{"formula": "(COS)(CO2)7", "sg": "P21", "case": "N on O's site", "xc": "the study of a defect (r2SCAN+rVV10, along one configuration coordinate)", "acceptor emission bandwidth at RT [eV]": 0.44, "Huang-Rhys factor of the defect": 4.9}
{"formula": "Sr2Ag2NiO2Se2", "sg": "I4/mmm", "xc": "r2SCAN meta-GGA", "nickel electric field gradient (V_zz) [×10²¹ V/m²]": 15.7, "asymmetry parameter of the electric field gradient at Ni": 0.00, "magnitude of the Ni quadrupole coupling constant [MHz]": 61.4, "frequency of the uppermost Ni NQR line [MHz]": 30.7, "oxygen electric field gradient (V_zz) [×10²¹ V/m²]": 8.05, "asymmetry parameter of the electric field gradient at O": 0.27}
{"formula": "In2RbCsI6", "sg": "R3", "xc": "r2SCAN+rVV10", "energy above hull (E_hull) [meV atom⁻¹]": 33, "cohesion energy [eV atom⁻¹]": 2.61, "ρ [g/cm3]": 4.54, "formation energy per atom including spin-orbit coupling [eV atom⁻¹]": -1.037}
{"formula": "InRh3", "sg": "I4/mmm", "xc": "r2SCAN meta-GGA", "volume [Å³/atom]": 15.1}
{"formula": "ilmenite-type MgSnO3", "sg": "R-3", "case": "interstitial H", "xc": "r2SCAN with HSE06 band edges", "remark": "further charges may be stable", "charge-state transition level (+/-) referenced to the VBM [eV]": 4.38, "charge-state transition level (+/-) under the CBM [eV]": 0.13}
{"formula": "CoBaCl4", "sg": "I4_1/amd", "xc": "r2SCAN+U+rVV10", "mean combined spin moment of each Co atom and the polarization it induces [Bohr magnetons]": 3}
{"formula": "BeZn3Te4(110) slab", "sg": "P-43m", "case": "ZnBeTe2 termination above Te, from the bulk band edges", "xc": "r2SCAN+rVV10", "surface EA [eV]": 3.16}
{"formula": "Nb6IrCo", "sg": "I4/mmm", "xc": "PBEsol+DMFT", "largest lasting magnetic moment of any d shell in the paramagnetic regime [Bohr magnetons]": 0.524, "largest unscreened (instantaneous) d-shell local moment [Bohr magnetons]": 1.736, "quasiparticle mass renormalisation": 1.266}
{"formula": "GaAs/In0.75Ga0.25As on In0.375Ga0.625As(001)", "xc": "HSE06 + SOC", "conduction band offset (In0.75Ga0.25As relative to GaAs) [eV]": -0.401, "valence band offset (GaAs relative to In0.75Ga0.25As) [eV]": -0.0182, "calculated E_g(GaAs) [eV]": 0.880, "calculated E_g(In0.75Ga0.25As) [eV]": 0.462}
{"formula": "KAgC2", "sg": "P4/mmm", "xc": "r2SCAN meta-GGA", "electron density-of-states effective mass [m_0]": 1.2, "effective density of states for electrons at room temperature [per cm³]": 3.2e+19, "energy separation to the next conduction band [eV]": 2.00, "effective mass of a hole (m*_h) [m_0]": 1.3, "DOS effective mass m*_DOS (holes) [m_0]": 2.0, "N_v at room temperature [per cm³]": 6.9e+19}
{"formula": "interface of KTa0.5Nb0.5O3 with LaScO3 on a (001) LaScO3 substrate", "xc": "a dielectric-dependent hybrid + SOC", "remark": "this method failed a lab check: barrier for electrons", "conduction band offset (LaScO3 relative to KTa0.5Nb0.5O3) [eV]": 2.845}
{"formula": "boron subarsenide (B6As)", "xc": "DFT-LDA", "volume [Å³/atom]": 8.9}
{"formula": "CuMgSe2O8", "sg": "P2_1/c", "case": "at T = 300 K", "xc": "r2SCAN meta-GGA", "phonon frequency below which 50% of the heat is carried for a grain size of 100 nm [1/cm]": 66, "phonon frequency below which 90% of the heat is carried for a grain size of 100 nm [1/cm]": 211}
{"formula": "EuRuTeO6", "sg": "P-31c", "xc": "r2SCAN meta-GGA", "NN Te–O separation [angstrom]": 1.95, "NN Ru–O separation [angstrom]": 2.01, "NN Eu–O separation [angstrom]": 2.43}
{"formula": "PuBaNa2Br8", "sg": "P2/m", "xc": "r2SCAN+rVV10", "saturation magnetization [T]": 0.11}
{"formula": "BaGe7P12", "sg": "R-3", "xc": "PET-OMat-S (machine-learned potential)", "formation energy per atom [eV atom⁻¹]": -0.17}
{"formula": "Al10Rh2Y", "sg": "Cmcm", "xc": "r2SCAN meta-GGA", "elastic tensor component C44 [GPa]": 70.5, "elastic tensor component C55 [GPa]": 78.0, "elastic tensor component C66 [GPa]": 72.9}
{"formula": "TaTi2Si6", "sg": "C222", "xc": "r2SCAN meta-GGA", "formation energy per atom [eV atom⁻¹]": -0.51}
{"formula": "GaBN2", "sg": "Pmma", "xc": "r2SCAN+rVV10", "remark": "doubtful", "hole conductivity effective mass (directional harmonic mean) [m_0]": 0.769}
{"formula": "As(01-12)/1L-PtSe2 contact", "xc": "r2SCAN+rVV10", "work of separation without relaxation [J/m²]": 0.362, "monolayer–substrate separation [angstrom]": 3.255, "WF of the contact [eV]": 4.594, "shift of the vacuum level caused by the 2D overlayer [eV]": 0.064}
{"formula": "Ti4Cr2O11", "sg": "P-1", "xc": "r2SCAN+U shifted to the HSE06 gap", "lowest photon energy with direct absorption coefficient α_dir ≥ 1 μm⁻¹ [eV]": 3.06, "calculated E_onset − E_g [eV]": 0.22, "lowest photon energy with direct absorption coefficient α_dir ≥ 10 μm⁻¹ [eV]": 3.74, "direct contribution to the absorption coefficient at 589 nm [per μm]": 0.00, "photovoltaic efficiency limit of a 0.5 μm film from direct optical transitions [%]": 4.1}
{"formula": "HfNBr (hafnium nitride bromide)", "sg": "Pmmn", "case": "at T = 600 K", "xc": "r2SCAN+rVV10", "median group velocity of heat-carrying phonons along the direction of highest thermal conductivity [km s⁻¹]": 2.1, "median lifetime of heat-carrying phonons along the direction of highest thermal conductivity [ps]": 3.9}
{"formula": "AcMg2In2", "sg": "I4/mmm", "xc": "r2SCAN meta-GGA", "reflectance at 450 nm [%]": 52, "reflectance at 550 nm [%]": 55, "reflectance at 633 nm [%]": 57, "reflectance at 650 nm [%]": 58}
{"formula": "RhYGe2", "sg": "R-3m", "xc": "r2SCAN meta-GGA", "Y 4d partial density of states at the Fermi level per eV per Y atom": 0.37, "Rh 4d partial density of states at the Fermi level per eV per Rh atom": 0.56, "Ge 4s partial density of states at the Fermi level per eV per Ge atom": 0.039, "Ge 4p partial density of states at the Fermi level per eV per Ge atom": 0.30}
{"formula": "quartz-type boron arsenate", "xc": "r2SCAN meta-GGA", "electron Fröhlich coupling constant": 1.69, "stabilisation energy of the electron polaron [meV]": 170, "electron polaron effective mass [m_0]": 0.87, "mean LO phonon frequency ω_LO [meV]": 98}
{"formula": "Zr3CN", "sg": "R3m", "case": "titanium on the zirconium site (next to 3 N), on 1 of 21 sublattice sites", "xc": "r2SCAN+D3(BJ)", "substitution energy E_sub [eV]": 0.03}
{"formula": "Pd2NiPtSi2", "sg": "Pmm2", "case": "3 + 3 superlattice", "xc": "N12", "average DOS within approximately ±0.4 eV of the Fermi level [states/eV per atom]": 0.212}
{"formula": "InGaP2(112) (P-4m2) [zincblende (110)]/CuGaSe2(110) (I-42d), lattice match 2", "xc": "r2SCAN+rVV10", "work of separation (WoS) [J/m²]": 1.47, "minimum film–substrate interatomic distance [angstrom]": 2.21, "interfacial dipole shift [eV]": -0.14}
{"formula": "BeMg2S2Te", "sg": "Cmc2_1", "xc": "r2SCAN meta-GGA", "calculated energy band gap [eV]": 3.66}
{"formula": "InSe (indium monoselenide)", "sg": "Pnnm", "xc": "r2SCAN+rVV10 and r2SCAN", "mean LO phonon frequency ω_LO [meV]": 22}
{"formula": "C15H15Cl5Cu5N3S3", "sg": "Cm", "xc": "r2SCAN+rVV10 shifted to the HSE06 gap", "long-wavelength refractive index": 2.05, "electronic dielectric constant": 4.21, "real refractive index (589 nm)": 2.21, "long-wavelength birefringence": 0.270, "birefringence (λ = 589 nm)": 0.355, "lowest photon energy with direct absorption coefficient α_dir ≥ 1 μm⁻¹ [eV]": 2.70}
{"formula": "Zn20Ni2Zr", "sg": "Fd-3m", "xc": "r2SCAN meta-GGA", "K_0 [GPa]": 113}